| compound | symmetry | system | functional | remark | result |
|---|---|---|---|---|---|
| Tl3La2ScSe6 | C2/m, #12 | - | r²SCAN+rVV10 | - | Sc 3d orbital occupancy per atom 1.6; Se 4p orbital occupancy per atom 4.6; barycentre of the filled part of the Se 4p band referenced to the valence band edge Ev -2.40 eV |
| cesium lead carbonate fluoride (CsPb(CO3)F) | P-6m2, #187 | - | r2SCAN meta-GGA | - | electric field gradient (EFG) Vzz at cesium nuclei -7.90 ×10²¹ V/m²; EFG asymmetry (Cs) 0.00; Cs quadrupolar coupling constant CQ (absolute value) 0.655 MHz; highest Cs NQR frequency 0.140 MHz; electric field gradient (EFG) Vzz at lead nuclei 5.31 ×10²¹ V/m²; EFG asymmetry (Pb) 0.00 |
| Rb2NiI5 | I4mm, #107 | - | r²SCAN+U+rVV10 | - | formation energy -0.88 eV/atom |
| Sb2TeSe2 homobilayer | - | - | r²SCAN+rVV10 | - | normal interface stiffness (Knn) 39.5 GPa/nm; tangential stiffness 16.1 GPa/nm; vertical gap between the layers' outermost atomic centres 2.976 angstrom |
| MgZr6Bi2 | P-62m | - | r2SCAN meta-GGA | - | imaginary dielectric function ε2 (interband only) at 3 eV 12; imaginary dielectric function ε2 (interband only) at 5 eV 9.0 |
| Pd4Cu2Au5 | C2/m, #12 | - | r2SCAN meta-GGA | - | Pd 4d partial density of states at the Fermi level per eV per Pd atom 0.56; Cu 3d partial density of states at the Fermi level per eV per Cu atom 0.13; Au 5d partial density of states at the Fermi level per eV per Au atom 0.11 |
| Na2PtO3 | Fddd, #70 | mobile holes (h⁺) | HSE06 + spin-orbit coupling | - | thermopower at 900 K for a doping level of 1e+18 cm⁻³ 818 μV/K; thermopower at 900 K for a doping level of 1e+19 cm⁻³ 619 μV/K; thermopower at 900 K for a doping level of 1e+20 cm⁻³ 421 μV/K; thermopower at 900 K for a doping level of 1e+21 cm⁻³ 224 μV/K |
| Nb4RuCo4Ni | P4/mmm, #123 | - | DFT (PBEsol) | - | spin polarization near EF 12.31 % |
| Zn2In2O5 | R3m | - | MACE-MPA-0 (machine-learned potential) | - | polycrystalline shear modulus in the Voigt-Reuss-Hill approximation 44.62 GPa; Young's modulus E in the Hill approximation 120.5 GPa; elastic stiffness coefficient c11 208.3 GPa; elastic stiffness coefficient c12 138.3 GPa; elastic stiffness coefficient c13 82.39 GPa; elastic stiffness coefficient c33 197.7 GPa |
| Nb3Cl7 | Cmce, #64 | - | r2SCAN meta-GGA | - | bulk modulus divided by modulus of rigidity 1.22; longitudinal wave velocity 3.42 km/s; transverse acoustic velocity 2.14 km/s; mean sound speed 2.36 km/s; Debye temperature TD 244 K; κL,min 0.52 W/(m·K) |
| La4PtZn3 | P4/mmm, #123 | - | r2SCAN meta-GGA | - | imaginary dielectric function ε2 (interband only) at 3 eV 7.6; imaginary dielectric function ε2 (interband only) at 5 eV 10 |
| C10H8AgCuN5O8 | P-1, #2 | - | r²SCAN+rVV10 | - | formation energy -0.35 eV/atom |
| Sr2Cu3InGa4 | P-4m2, #115 | - | r2SCAN meta-GGA | - | average net Bader charge per Sr atom 1.36 e; average net Bader charge per Cu atom -0.50 e; average net Bader charge per In atom -0.10 e; average net Bader charge per Ga atom -0.28 e |
| PtAg3 | Pm-3m, #221 | -1% uniaxial strain along [001] | MACE-MPA-0 (machine-learned potential) | - | softest optical mode frequency at q = 0 (negative if unstable) 97.08 cm-1 |
| amorphous Ge61Ti39 oxide | - | - | r²SCAN+rVV10 | a learned potential made the glass | phonon heat capacity Cv(500 K) in the harmonic approximation 0.678 kJ/(kg K); phonon heat capacity Cv(600 K) in the harmonic approximation 0.707 kJ/(kg K) |
| Li(110) bonded to CrB-type TaB(101) | - | - | r²SCAN+rVV10 | - | work of separation 2.26 J m⁻²; work of adhesion Wad (at most 2γ_metal) 1.10 J m⁻²; contact angle (CA) 0 °; vertical distance across the interface 1.64 angstrom |
| BaGaSbS4 | P21/m | - | HSE06 hybrid DFT | - | computed bandgap energy 3.07 eV |
| hexagonal TaB2(0001) with an AlB2-type YSi2(10-11) overlayer | - | - | r²SCAN+rVV10 | - | work of separation 3.75 J m⁻²; minimum interfacial distance 2.55 angstrom; contact potential difference V_CPD -0.82 eV |
| BaAuAs | P63/mmc, #194 | mobile holes (h⁺) | r²SCAN + spin-orbit coupling | The undoped crystal's own electrons and holes change the coefficient by 10 μV/K or more up to 10²⁰ per cm³ at 300 K, up to 10²⁰ at 600 K and up to 10²⁰ at 900 K, and the second set's often at heavier doping and lower temperature too. Those values, of which some even have their sign reversed, hang on the overlap, and on giving electrons and holes the same relaxation time. r2SCAN can close a real gap | thermopower at 600 K for a doping level of 1e+18 cm⁻³ -8 μV/K; thermopower at 600 K for a doping level of 1e+19 cm⁻³ -4 μV/K; thermopower at 600 K for a doping level of 1e+20 cm⁻³ 18 μV/K; thermopower at 600 K for a doping level of 1e+21 cm⁻³ 42 μV/K |
| FePS | P21/c, #14 | fluorine atom occupying a sulfur lattice site (FS), in the growth that favours it most | r²SCAN with HSE06 band edges | - | E_f(q = +1, EF = E_VBM) 1.81 eV; E_f(q = 0, EF = E_VBM) 2.36 eV; E_f(q = -1, EF = E_VBM) 3.70 eV |
| SrAgO2 | P4/mmm, #123 | - | MACE-MPA-0 (machine-learned potential) | - | V/N 15.3 Å³ per atom |
| ordered CuAlTe1.5S0.5 | C2, #5 | - | r²SCAN+rVV10 | - | modulus of rigidity (G) 29 GPa; modulus of elasticity in tension 77 GPa |
| zirconium trisulfide (ZrS3) | P21/m, #11 | - | HSEsol | the highest of several in any direction | zone-center LO phonon frequency 558 cm-1 |
| Ti4AuSnN2 | P-6m2, #187 | - | r2SCAN meta-GGA | - | absorption cross section per unit volume of a small sphere in water from 400 to 700 nm 16 μm²/μm³; absorption cross section per unit volume of a small sphere in water from 700 to 1350 nm 5.1 μm²/μm³ |